compound  symmetry  method  remark  result
AlTi2Sb  Pmmm  LDA  -  unit cell volume (4 atoms) 67.55 Å³
PtLu3  Pm-3m  PBE  -  unit cell volume 93.36 Å³; number of atoms in the cell 4
TaZr2Si6  C222  PBEsol  -  unit-cell volume (Z = 2) 279.4 Å³
Tl2Pd3Ba  P6mm  r2SCAN  -  unit-cell volume (6 atoms) 137.0 Å³
BaSr4Ca  P-3m1  r2SCAN  -  volume of the unit cell (6 atoms) 328.4 Å³
Mn2Hf  P6_3/mmc  PBEsol  -  volume of the unit cell (Z = 4) 162.1 Å³
Fe2NbMn3  P4/mmm  LDA  doubtful: it relaxed to a cell whose proportions differ from the given one's by over 8%  conventional cell volume (6 atoms) 69.10 Å³
RhKTe2  P-3m1  SCAN+rVV10  -  volume of the unit cell (Z = 1) 110.0 Å³; volume per atom 27.51 Å³
C6N6O3  P2_1  r²SCAN+D4  -  cell volume V (Z = 2) 387.8 Å³; volume per atom 12.93 Å³
C10H6Cl2AuI4N2  P-1  r²SCAN+D3(BJ)  -  cell volume V 445.8 Å³; number of formula units Z 1; volume per atom 17.83 Å³
Pd2Si3Ge  Pn-3m  MACE-MPA-0 (machine-learned potential)  -  unit cell volume 205.0 Å³; number of formula units Z 2; volume per atom 17.08 Å³
NbTaO5  Pm  PBE  -  unit cell volume (7 atoms) 98.99 Å³